Within Ziman's formula (on r²SCAN's electron-phonon coupling, with PBEsol's spin-orbit correction), Hf2TiN in Immm, no. 71 is found to have a relative increase in electron-phonon resistivity with temperature at 300 K in r²SCAN (spin-orbit correction included, if any) of 0.387 % per K.

HfNb2C3 in P-3m1, no. 164 was studied in Ziman's formula (on r²SCAN's electron-phonon coupling, with PBEsol's spin-orbit correction), where its relative increase in electron-phonon resistivity with temperature at 300 K in r²SCAN (spin-orbit correction included, if any) equals 0.421 % per K.

PdGeTe4 in P2/m, no. 10 was studied in Ziman's formula (on r²SCAN's electron-phonon coupling, with PBEsol's spin-orbit correction), where its relative increase in electron-phonon resistivity with temperature at 300 K in r²SCAN (spin-orbit correction included, if any) equals 0.343 % per K.

Zr4B4BiS in P-6m2 (spin-orbit: if heavy) was studied in Ziman's formula (on r²SCAN's electron-phonon coupling, with PBEsol's spin-orbit correction), where its relative increase in electron-phonon resistivity with temperature at 300 K in r²SCAN (spin-orbit correction included, if any) equals 0.386 % per K.

Within Ziman's formula (on r²SCAN's electron-phonon coupling, with PBEsol's spin-orbit correction), Sc4GeTe3 in Cmmm, no. 65 is found to have a relative increase in electron-phonon resistivity with temperature at 300 K in r²SCAN (spin-orbit correction included, if any) of 0.364 % per K.